[r2SCAN] a-SiO2/largely crystalline HfO2 stack with a dipole layer of 50% Bi/50% Sc oxide, 3.6×10¹⁴ cations cm⁻² (remark: a learned potential made the glass; this method failed its lab check): ΔV_T = -0.332 V, increase in stack thickness = 1.365 Å, ΔE per cation vs. crystalline oxide = -0.220 eV
[r2SCAN] amorphous SiO2/largely crystalline HfO2 with an oxide layer of 75% Mg and 25% Ta (remark: a learned potential made the glass): ΔV_T = -0.267 V, increase in stack thickness = 1.932 Å, ΔE per cation vs. crystalline oxide = 0.074 eV
[r2SCAN] a-SiO2/largely crystalline HfO2 stack with a dipole layer of 50% Ba/50% Mg oxide, 10.9×10¹⁴ cations cm⁻² (remark: a learned potential made the glass; this method failed its lab check): ΔV_T = -1.386 V, increase in stack thickness = 3.462 Å, ΔE per cation vs. crystalline oxide = -0.653 eV
[r2SCAN] amorphous SiO2/largely crystalline HfO2 with an oxide layer of Ce (remark: a learned potential made the glass): ΔV_T = -0.481 V, increase in stack thickness = 2.979 Å, ΔE per cation vs. crystalline oxide = 0.513 eV
[r2SCAN] a-SiO2/largely crystalline HfO2 with a dipole layer of mixed oxide, 75% Sr plus 25% Mo (remark: a learned potential made the glass): ΔV_T = -0.851 V, increase in stack thickness = 2.967 Å, ΔE per cation vs. crystalline oxide = -1.025 eV
[r2SCAN] amorphous SiO2/largely crystalline HfO2 with an oxide layer of 75% Ge and 25% Y (remark: a learned potential made the glass): ΔV_T = -0.084 V, increase in stack thickness = 2.658 Å, ΔE per cation vs. crystalline oxide = 0.184 eV
[r2SCAN] a-SiO2/largely crystalline HfO2 with a dipole layer of mixed oxide, 50% B plus 50% Dy (remark: a learned potential made the glass): ΔV_T = -0.361 V, increase in stack thickness = 2.339 Å, ΔE per cation vs. crystalline oxide = -0.075 eV